Crystal & Space group & System & Method & Remark & Result \\
\hline
Mo$_2$Zn & P$\bar{3}$m1 & constrained to the Mo$_2$Al lattice & PBEsol & - & computed band gap 0.00 eV \\
La3IrPt2Ga3 & P-62m & - & r2SCAN & - & plasma frequency 3.41 eV; root-mean-square Fermi velocity 4.33 ×10⁵ m/s; resistivity–mean free path product (ρλ) 18.9 ×10⁻¹⁶ Ω m²; lowest plasma frequency ω$_p$ 3.02 eV; largest intraband plasma frequency 4.09 eV; ρλ along the most favorable axis 13.8 ×10⁻¹⁶ Ω m² \\
Co(VO)$_2$(PO$_4$)$_2$ & P2$_1$/c & - & HSE06, on the structure from r²SCAN+U, of the electrons alone, at long wavelengths & - & birefringence 0.199; refr. index 1.907 \\
CeNi$_2$B$_2$C & I4/mmm & - & r2SCAN & - & density of states at the Fermi level 0.68 per eV per atom \\
ordered BaMg$_{0.5}$Zn$_{3.5}$ & P$\bar{4}$m2 & - & r2SCAN & - & CIE 1976 lightness 81; CIE 1976 a* coordinate 7; b* 1; C* 7 \\
TlCuHg$_2$F$_8$ & P$\bar{1}$ & - & r2SCAN & - & magnitude of the Cu spin magnetic moment with spin-orbit coupling 0.74 Bohr magnetons \\
SrCaMgAs$_2$ & Cmc2$_1$ & - & r²SCAN+rVV10 & without LO-TO splitting & ω$_{max}$(Γ) 304 cm-1 \\
LuVO$_4$(110) (I4$_1$/amd)/CaSe(100) (Fm$\bar{3}$m) interface & - & - & r²SCAN+rVV10 with HSE06 band edges & - & valence band lineup (film measured from the substrate) -3.68 eV; conduction band lineup (film measured from the substrate) -2.10 eV \\
In$_2$ZrSe$_3$ & P2$_1$/m & - & r²SCAN+rVV10 & - & shear elastic modulus 11.9 GPa; Young's modulus of elasticity 30.5 GPa; Poisson coefficient 0.29; D$_{calc}$ 5.69 g/cm³; bulk modulus −V(∂P/∂V) 22.3 GPa; elastic anisotropy index Aᵁ 4.0 \\
Zr$_2$Pd$_2$AlSb & I$\bar{4}$2d & - & r2SCAN & - & strongest infrared line wavenumber 194 cm-1; intensity of the strongest IR band 351 km/mol; total integrated IR intensity 1253 km/mol; frequency of the highest polar LO mode 284 cm-1 \\
NaCa2IO6 & P21/c & - & r2SCAN & - & bulk modulus B$_0$ 88 GPa \\
Ca$_2$YPt$_4$Ga$_3$ & P$\bar{4}$m2 & - & r2SCAN & - & bulk modulus B$_0$ 101 GPa \\
Rb2MoO2S2 & C2/c & at 300 K & r²SCAN+rVV10 & - & cubic anharmonic force as a percentage of the harmonic force at classical thermal displacements 17 \\
RbLiSe & P4/nmm & neutral lithium on the selenium site, 24 atoms per supercell & HSE06 & doubtful: the moment doesn't fit the electron count, so bands are partly filled on this k-mesh & computed maximum gap around the Fermi energy 1.213 eV; computed HOMO-LUMO gap 0.000 eV; net spin magnetisation per cell 0.750 Bohr magnetons; max. atomic spin moment m$_s$ 0.021 Bohr magnetons \\
MgAgZn$_2$ & I$\bar{4}$m2 & - & r2SCAN & - & reflectance (λ = 450 nm) 76 %; reflectance (λ = 550 nm) 79 %; reflectance (λ = 633 nm) 75 %; reflectance (λ = 650 nm) 75 % \\
C12H6O4·2H2O & P-1 & - & r²SCAN+rVV10 shifted to the HSE06 gap & - & computed E$_{onset}$ − E$_g$ 0.20 eV; energy at which direct absorption first reaches 10 per micrometre 3.66 eV; direct absorption coefficient at 589 nm 0.00 per μm; limiting efficiency of a 0.5-micrometre-thick solar cell based on the direct absorption spectrum 0.6 % \\
PdPtSbO$_6$ & C2/c & - & HSE06 & - & computed band gap 1.19 eV \\
Ti3Ir2Ga & P4/mmm & - & r2SCAN & - & maximum spin moment within an atomic sphere 0.55 Bohr magnetons \\
Mg3Hf2In3 & Pmmm & - & r2SCAN & - & bulk modulus B$_0$ 78 GPa \\
Sr$_6$Co(CN$_2$)$_2$N$_3$ & P2$_1$2$_1$2 & 300 K & r2SCAN & - & phononic part of the thermal conductivity 1.5 W/m·K; lattice thermal conductivity κ$_{pure}$ of isotopically pure material 1.5 W/m·K; κ$_{lat}$ (grain size 100 nm) 1.3 W/m·K; phonon thermal diffusivity D$_{ph}$ 0.77 mm²/s; ρc_v 1.89 MJ/(m³ K) \\
HfTiCAs & P$\bar{3}$m1 & - & r2SCAN & - & formation enthalpy -1.03 eV atom⁻¹ \\
B$_2$AsP & I$\bar{4}$2d & mobile holes (h⁺) & r²SCAN + spin-orbit coupling & - & maximum PF/τ at 300 K with a Seebeck coefficient of at least 100 μV/K in magnitude 11 ×10¹⁰ W/(m K² s) \\
CdBe2Se3 & Fdd2 & holes & r²SCAN + spin-orbit coupling & - & Seebeck coefficient (1e+18 cm⁻³ doping, 900 K) 668 uV/K; Seebeck coefficient (1e+19 cm⁻³ doping, 900 K) 470 uV/K; Seebeck coefficient (1e+20 cm⁻³ doping, 900 K) 278 uV/K; Seebeck coefficient (1e+21 cm⁻³ doping, 900 K) 113 uV/K \\
RuGa$_3$ & P4$_2$/mnm & 300 K & r2SCAN & - & cubic anharmonic force as a percentage of the harmonic force at classical thermal displacements 14; 100 × τ$_{4ph}$⁻¹/τ$_{total}$⁻¹ for heat-carrying modes 7; off-diagonal contribution to lattice thermal conductivity in percent 4 \\